Computed values

DFT (r2SCAN) predicts that the (010) surface of Cs₄RuO₄ (space group #12) (9.9 Å film) has a magnetic moment of 0.22 μB/atom.